{"compound": "La₄Cd₂TlIn intermetallic", "space_group": "R3̄m, No. 166", "method": "DFT-r2SCAN", "average QTAIM charge of La [e]": 1.20, "average QTAIM charge of Cd [e]": -0.96, "average QTAIM charge of Tl [e]": -1.48, "average QTAIM charge of In [e]": -1.42}
{"compound": "Ca₃La₃Pd₄ intermetallic", "space_group": "Amm2, No. 38", "method": "DFT-r2SCAN", "average QTAIM charge of La [e]": 1.22, "average QTAIM charge of Pd [e]": -1.69}
{"compound": "MgAu(SeO₃)₂", "space_group": "C2/m, No. 12", "method": "DFT-r2SCAN", "average QTAIM charge of Mg [e]": 1.78, "average QTAIM charge of Au [e]": 0.87, "average QTAIM charge of Se [e]": 2.03, "average QTAIM charge of O [e]": -1.12}
{"compound": "SmCdGa intermetallic", "space_group": "P6̄2m, No. 189", "method": "DFT-r2SCAN", "average QTAIM charge of Sm [e]": 1.40, "average QTAIM charge of Cd [e]": -0.36, "average QTAIM charge of Ga [e]": -1.04}
{"compound": "La₄NiSn₃ intermetallic", "space_group": "Pmm2, No. 25", "method": "DFT-r2SCAN", "average QTAIM charge of La [e]": 1.28, "average QTAIM charge of Ni [e]": -1.19, "average QTAIM charge of Sn [e]": -1.31}
{"compound": "lanthanum indium germanide (LaInGe)", "space_group": "Cmcm, No. 63", "method": "DFT-r2SCAN", "average QTAIM charge of La [e]": 1.47, "average QTAIM charge of In [e]": -0.26, "average QTAIM charge of Ge [e]": -1.21}
{"compound": "Rb₂US₂Cl₄", "space_group": "C2/m, No. 12", "method": "r²SCAN+rVV10", "average QTAIM charge of Rb [e]": 0.87, "average QTAIM charge of U [e]": 2.29, "average QTAIM charge of S [e]": -0.73, "average QTAIM charge of Cl [e]": -0.64}
{"compound": "scandium rhodium germanide (Sc₂RhGe₃)", "space_group": "Cm, No. 8", "method": "DFT-r2SCAN", "average QTAIM charge of Sc [e]": 1.53, "average QTAIM charge of Rh [e]": -1.25, "average QTAIM charge of Ge [e]": -0.60}
{"compound": "ScZrCuGa intermetallic", "space_group": "F4̄3m, No. 216", "method": "DFT-r2SCAN", "average QTAIM charge of Sc [e]": 1.45, "average QTAIM charge of Zr [e]": 1.17, "average QTAIM charge of Cu [e]": -1.11, "average QTAIM charge of Ga [e]": -1.50}
{"compound": "Rb4K2In2O5", "space_group": "C2/m", "method": "DFT-r2SCAN", "average QTAIM charge of Rb [e]": 0.80, "average QTAIM charge of K [e]": 0.80, "average QTAIM charge of In [e]": 1.10, "average QTAIM charge of O [e]": -1.40}
{"compound": "Ta₂NbIr₃ intermetallic", "space_group": "Imma, No. 74", "method": "DFT-r2SCAN", "average QTAIM charge of Ta [e]": 1.43, "average QTAIM charge of Nb [e]": 1.10, "average QTAIM charge of Ir [e]": -1.32}
{"compound": "Y₂ScZn intermetallic", "space_group": "Imm2, No. 44", "method": "DFT-r2SCAN", "average QTAIM charge of Zn [e]": -2.04}
{"compound": "BaIr4Sn6", "space_group": "I-42m", "method": "DFT-r2SCAN", "average QTAIM charge of Ba [e]": 1.22, "average QTAIM charge of Ir [e]": -1.11, "average QTAIM charge of Sn [e]": 0.54}
{"compound": "CaPb2WO6", "space_group": "P21/c", "method": "DFT-r2SCAN", "average QTAIM charge of Ca [e]": 1.60, "average QTAIM charge of Pb [e]": 1.43, "average QTAIM charge of W [e]": 3.12, "average QTAIM charge of O [e]": -1.26}
{"compound": "C₁₈H₂₀N₂S₂", "space_group": "P1̄, No. 2", "method": "r²SCAN+rVV10", "average QTAIM charge of C [e]": 0.07, "average QTAIM charge of H [e]": 0.05, "average QTAIM charge of N [e]": -1.25, "average QTAIM charge of S [e]": 0.05}
{"compound": "TbCoC", "space_group": "P42/mmc", "method": "DFT-r2SCAN", "average QTAIM charge of Tb [e]": 1.70, "average QTAIM charge of Co [e]": -0.06, "average QTAIM charge of C [e]": -1.64}
{"compound": "Te₆O₁₁Br₂", "space_group": "Cmcm, No. 63", "method": "r²SCAN+rVV10", "average QTAIM charge of Te [e]": 2.43, "average QTAIM charge of Br [e]": -0.60, "average QTAIM charge of O [e]": -1.22}
{"compound": "U₂(C₂O₄)F₆·2H₂O", "space_group": "C2/c, No. 15", "method": "r²SCAN+U", "average QTAIM charge of U [e]": 2.93, "average QTAIM charge of H [e]": 0.65, "average QTAIM charge of C [e]": 1.76, "average QTAIM charge of O [e]": -1.24, "average QTAIM charge of F [e]": -0.75}
{"compound": "bismuth uranium sulfide (Bi₆US₁₂)", "space_group": "R3̄, No. 148", "method": "r²SCAN+rVV10", "average QTAIM charge of Bi [e]": 1.45, "average QTAIM charge of U [e]": 2.19, "average QTAIM charge of S [e]": -0.91}
{"compound": "Rb₂HgBr₃Cl", "space_group": "Immm, No. 71", "method": "r²SCAN+rVV10", "average QTAIM charge of Rb [e]": 0.87, "average QTAIM charge of Hg [e]": 0.81, "average QTAIM charge of Br [e]": -0.63, "average QTAIM charge of Cl [e]": -0.66}
{"compound": "iron palladium selenide (Fe₂PdSe₄)", "space_group": "C2/m, No. 12", "method": "DFT-r2SCAN", "average QTAIM charge of Fe [e]": 1.00, "average QTAIM charge of Pd [e]": 0.25, "average QTAIM charge of Se [e]": -0.56}
{"compound": "SrMg₇Zn₅ intermetallic", "space_group": "Imm2, No. 44", "method": "DFT-r2SCAN", "average QTAIM charge of Sr [e]": 1.20, "average QTAIM charge of Zn [e]": -1.77}
{"compound": "HfGa intermetallic", "space_group": "I4₁/amd, No. 141", "method": "DFT-r2SCAN", "average QTAIM charge of Hf [e]": 1.36, "average QTAIM charge of Ga [e]": -1.36}
{"compound": "YbMn₂ intermetallic", "space_group": "Ama2, No. 40", "method": "DFT-r2SCAN", "average QTAIM charge of Yb [e]": 1.16, "average QTAIM charge of Mn [e]": -0.58}